orthorhombic AlNbTi4 in Cmcm, #63 / r2SCAN meta-GGA / states at the Fermi level per eV per atom of its element (Ti 3d) 0.40 / states at the Fermi level per eV per atom of its element (Nb 4d) 0.34 / states at the Fermi level per eV per atom of its element (Al 3p) 0.17
triclinic GdSrBaSbO6 in P-1, #2 / r²SCAN shifted to the HSE06 gap / refractive index at long wavelengths 1.93 / electronic permittivity 3.71 / refractive index at 589 nm 1.96 / birefringence at long wavelengths 0.016 / birefringence at 589 nm 0.017 / Abbe number 44
monoclinic BiAgNaCl5 in C2/c, #15 / r²SCAN+rVV10 / field gradient Vzz (Bi) -11.0 ×10²¹ V/m² / field gradient's asymmetry (Bi) 0.87 / quadrupole coupling size (Bi) 112 MHz / highest NQR line (Bi) 17.4 MHz
Lu3As2Bi in P-3m1 / MACE-MPA-0 (machine-learned potential) / lowest optical phonon at the zone centre (negative if imaginary) 65.09 cm⁻¹
tetragonal Tl2RbI3 in I4/mmm, #139 / r²SCAN+rVV10 / mean Bader basin volume (Rb) 29.1 Å³ / mean Bader basin volume (Tl) 34.9 Å³ / mean Bader basin volume (I) 55.0 Å³
rhombohedral BiTaNa2S6 in R-3, #148 / SOGGA / density of states within about 0.2 eV of the Fermi level 0.593 states/eV per atom
tetragonal Pd3Cr in I4/mmm, #139, -0.8% biaxial strain parallel to (001) / DFT (PBEsol) / lattice constant a 3.814 Å / lattice constant c 15.41 Å / density 11.00 g/cm³ / mean distance to the nearest neighbour 2.697 Å / shortest distance from Pd to its first shell of neighbours 2.697 Å / longest distance from Pd to its first shell of neighbours 2.723 Å
Cu2HgSiTe2Se2 in C2, Si vacancy, in the growth that favours it most / r²SCAN+rVV10 with HSE06 band edges / formation energy with Fermi level at valence band top (charge +2) 1.85 eV / formation energy with Fermi level at valence band top (charge +1) 2.37 eV / formation energy with Fermi level at valence band top (charge 0) 1.84 eV / formation energy with Fermi level at valence band top (charge -4) 5.00 eV
hexagonal Sn3Pd2IrY3 in P-62m, #189 / r2SCAN meta-GGA / field gradient's asymmetry (Y) 0.98 / field gradient Vzz (Pd) 16.4 ×10²¹ V/m² / field gradient's asymmetry (Pd) 0.00 / quadrupole coupling size (Pd) 262 MHz / highest NQR line (Pd) 78.7 MHz
tetragonal Ir2LaB2C(110) surface in I4/mmm, #139, terminated by 2 Ir, with LaB2C beneath / r2SCAN meta-GGA / work function 4.2 eV
tetragonal Sn3Pt4MgBa2 in P-4m2, #115 / r2SCAN meta-GGA / plasma frequency 4.00 eV / rms Fermi velocity 5.00 ×10⁵ m/s / resistivity times mean free path 16.8 ×10⁻¹⁶ Ω m² / lowest plasma frequency 3.24 eV / highest plasma frequency 4.33 eV / resistivity times mean free path along best axis 14.2 ×10⁻¹⁶ Ω m²
monoclinic V4SnO12 in C2, #5 / r2SCAN meta-GGA / energy above hull 38 meV/atom / cohesive energy 5.63 eV/atom / density 3.41 g/cm³ / formation energy with spin-orbit coupling -2.331 eV/atom